First-principles data

Calculations on GeO (Pmn21) (at 300 K) with r2SCAN+rVV10 yield a frequency at 50% cumulative lattice thermal conductivity for 100 nm grains of 83 1/cm and a frequency at 90% cumulative lattice thermal conductivity for 100 nm grains of 214 1/cm. Calculations on BaSeO4 (I41/a) (at 300 K) with DFT-r2SCAN yield a frequency at 50% cumulative lattice thermal conductivity for 100 nm grains of 51 1/cm. With r2SCAN+U, we obtain for Fe1 Ge2 Na1 O6 (C2/c) (at 600 kelvin) a frequency at 50% cumulative lattice thermal conductivity for 100 nm grains of 75 1/cm and a frequency at 90% cumulative lattice thermal conductivity for 100 nm grains of 336 1/cm. Calculations on As2O5 (P212121) (at 600 K) with DFT-r2SCAN yield a frequency at 50% cumulative lattice thermal conductivity for 100 nm grains of 99 1/cm and a frequency at 90% cumulative lattice thermal conductivity for 100 nm grains of 278 1/cm. Calculations on Ge2ON2 (Cmc21) (at 300 K) with DFT-r2SCAN yield a frequency at 50% cumulative lattice thermal conductivity for 100 nm grains of 114 1/cm and a frequency at 90% cumulative lattice thermal conductivity for 100 nm grains of 243 1/cm. Calculations on V2C (Pbcn) (at 600 K) with DFT-r2SCAN yield a frequency at 50% cumulative lattice thermal conductivity for 100 nm grains of 164 1/cm and a frequency at 90% cumulative lattice thermal conductivity for 100 nm grains of 269 1/cm. With DFT-r2SCAN, we obtain for Ca2 O8 Pd3 (R3̄m) (at 600 kelvin) a frequency at 50% cumulative lattice thermal conductivity for 100 nm grains of 101 1/cm and a frequency at 90% cumulative lattice thermal conductivity for 100 nm grains of 277 1/cm. With DFT-r2SCAN, we obtain for alpha-calcium pentafluoroaluminate (at 300 kelvin) a frequency at 50% cumulative lattice thermal conductivity for 100 nm grains of 103 1/cm and a frequency at 90% cumulative lattice thermal conductivity for 100 nm grains of 400 1/cm. Calculations on Ba3MgPt2O9 (P63/mmc) (at 300 K) with DFT-r2SCAN yield a frequency at 50% cumulative lattice thermal conductivity for 100 nm grains of 55 1/cm and a frequency at 90% cumulative lattice thermal conductivity for 100 nm grains of 174 1/cm. With DFT-r2SCAN, we obtain for La1 O2 Te1 Y1 (I4mm) (at 300 kelvin) a frequency at 50% cumulative lattice thermal conductivity for 100 nm grains of 85 1/cm and a frequency at 90% cumulative lattice thermal conductivity for 100 nm grains of 387 1/cm. With r2SCAN+rVV10, we obtain for rock salt strontium polonide (at 600 kelvin) a frequency at 50% cumulative lattice thermal conductivity for 100 nm grains of 47 1/cm and a frequency at 90% cumulative lattice thermal conductivity for 100 nm grains of 68 1/cm. Calculations on Au1 Bi1 O2 (P2₁/m) (at 600 kelvin) with r2SCAN+rVV10 yield a frequency at 50% cumulative lattice thermal conductivity for 100 nm grains of 41 1/cm and a frequency at 90% cumulative lattice thermal conductivity for 100 nm grains of 225 1/cm. With DFT-r2SCAN, we obtain for Ag3 Ge3 P6 Sn2 (I4̄3m) (at 600 kelvin) a frequency at 50% cumulative lattice thermal conductivity for 100 nm grains of 36 1/cm and a frequency at 90% cumulative lattice thermal conductivity for 100 nm grains of 302 1/cm. With r2SCAN+rVV10, we obtain for Pd1 Se3 Sn1 (C2/m) (at 600 kelvin) a frequency at 50% cumulative lattice thermal conductivity for 100 nm grains of 54 1/cm and a frequency at 90% cumulative lattice thermal conductivity for 100 nm grains of 103 1/cm. Calculations on kesterite copper zinc silicon selenide (at 300 kelvin) with DFT-r2SCAN yield a frequency at 50% cumulative lattice thermal conductivity for 100 nm grains of 45 1/cm and a frequency at 90% cumulative lattice thermal conductivity for 100 nm grains of 92 1/cm. With r2SCAN+U, we obtain for double perovskite Ba₂CoWO₆ (at 300 kelvin) a frequency at 50% cumulative lattice thermal conductivity for 100 nm grains of 86 1/cm and a frequency at 90% cumulative lattice thermal conductivity for 100 nm grains of 369 1/cm.